PBEsol run on 4H-ZnS in P63mc finished: electron effective mass = 0.17 mₑ [experiment: ZnS (phase not stated): electron mass = 0.28 m_e (at Γ)]
r2SCAN+rVV10 run on TlCd4AsSe4 in No. 44 finished: atomic volume = 28.8 Å³ per atom
PBEsol run on Ti-Ta-W-Al compound TiTaWAl5 in No. 123 finished: minimum optical phonon frequency ω_min at the Γ point (imaginary modes negative) = 119.7 cm^-1
r2SCAN+rVV10 run on Ca2SbI in No. 166, gap: own, wavelength: 589, thickness: 500 finished: calculated blueshift of the optical absorption onset from the electronic band gap = 0.45 eV, calculated Kane energy EP of the lowest direct interband transition = 1.08 eV, polarization-dependent absorption edge shift = 0.20 eV, abs. coeff. (589 nm) = 8.15 per μm, photovoltaic efficiency limit for an absorber thickness of 500 nm = 18.2 %, refractive index at 589 nm = 3.19
r2SCAN+rVV10 run on NdTcB2O8 in No. 2 finished: formation energy from the elements = -2.46 eV per atom
VASP (PBE+U) run on Ba–O in GaN finished: trap energy ET − EV = 0.7840 eV, EPL = 2.05 eV, radiative electron capture coefficient = 1.10 10⁻¹³ cm³/s
PBE run on Ta-Mo compound TaMo2 in No. 164 finished: average DOS within approximately ±0.2 eV of the Fermi level = 0.505 states/eV per atom, mean magnitude of the group velocity on the Fermi surface = 7.329 10⁵ m/s
LDA run on Ag-Cu-Al compound AgCuAl in No. 156 finished: atomic volume = 14.1 Å³ per atom
r2SCAN run on SrIn3Ge (strontium indium germanide) in No. 107 finished: frequency shift per unit pressure of the highest Gamma-point phonon = 7.80 cm⁻¹ per GPa, mode Grüneisen parameter of the highest-frequency zone-center phonon = 1.77, pressure derivative of the highest Raman-active phonon frequency = 7.80 cm⁻¹ per GPa, γ_min for Γ-point modes with ω > 50 cm⁻¹ = 1.34, bulk modulus under hydrostatic pressure = 45 GPa
r2SCAN run on Li2NbF6 (lithium niobium fluoride) in No. 162 finished: net magnetization = 0.11 μB/atom
vdW-DF-cx run on RuBi2FeO6 (ruthenium bismuth iron oxide) in No. 12 finished: formation energy from the elements = -1.14 eV per atom
PBEsol run on Ta-Ir-Cu compound TaIrCu2 in No. 123 finished: atomic volume = 13.8 Å³ per atom
PBEsol run on Y-Al compound YAl in No. 221 finished: ρ_max/ρ_min over crystal directions = 1.00, phonon contribution to the resistivity at room temperature along the best-conducting axis = 20.42 micro-ohm cm, ρ(300 K) for 8 nm × 8 nm wire = 46.0 micro-ohm cm, Drude relaxation time at room temperature = 18.4 fs, Drude plasma frequency ωp from PBEsol = 3.61 eV, electron-phonon resistivity at 77 K in the Ziman approximation = 3.60 micro-ohm cm
r2SCAN run on Rb6Te2O9 in No. 15 finished: volumetric mass density = 4.28 g/cm^3, signed distance to the hull of all other phases (positive above) = -17 meV/atom, cohesive energy Ec = 3.59 eV per atom
GLLB-SC run on Ca2ZnN2 in I4/mmm finished: harmonic mean of the directional hole effective masses = 1.233 mₑ
PBEsol run on MgIn2GeN4 in No. 82 finished: minimum optical phonon frequency ω_min at the Γ point (imaginary modes negative) = 136.2 cm^-1